olivine-type Ca$_2$GeS$_4$, at 600 K by r2SCAN+rVV10 → frequency below which phonons contribute 50% of κ$_L$ 45 cm⁻¹, frequency below which phonons contribute 90% of κ$_L$ 126 cm⁻¹
SnGeO4 in I41md, interstitial Ge by r2SCAN with HSE06 band edges (remark: further charges may be stable) → E$_{ZPL}$ (hole capture, initial charge +2) 1.69 eV, structural relaxation energy after a defect of charge +2 captures a hole 1.20 eV, mean phonon energy of the q → q + 1 hole-capture transition with q = +2 63 meV, lower bound on the Huang–Rhys factor S for hole capture in charge state +2 19.1, classical NMP hole-capture barrier (initial charge state +2) 0.05 eV
BaCu3P3 in Pm-3n by r²SCAN → reflection dip wavelength λ$_{dip}$ 450 nm, reflectance at the dip 12 %
CaAs$_2$N$_4$ in Cc by r2SCAN+D4 → average high-frequency dielectric constant 4.710, long-wavelength index of refraction (isotropic average) 2.170
Fe2PdNi in I4/mmm, (100) surface, 5.4 Å film by MACE-MPA-0 (machine-learned potential) → γ$_{surf}$ 1.9 J/m²
vanadium tantalum silicide V$_2$TaSi$_2$ in P4/mbm by rSCAN → atomic volume 14 Å^3/atom
Ag3RhF6 in P21/c by r²SCAN → stiffness coefficient c$_{44}$ 10.5 GPa, stiffness coefficient c$_{55}$ 11.2 GPa, stiffness coefficient c$_{66}$ 8.9 GPa, stiffness coefficient c$_{15}$ 3.7 GPa, stiffness coefficient c$_{25}$ 2.5 GPa, stiffness coefficient c$_{35}$ 12.4 GPa
CuCd2(AsO4)2 in P-1 by r2SCAN shifted to the HSE06 gap → n$_∞$ 1.80, optical dielectric constant 3.24, RI at 589 nm 1.83, zero-frequency electronic birefringence Δn(0) 0.104, optical anisotropy Δn (589 nm) 0.118, constringence 36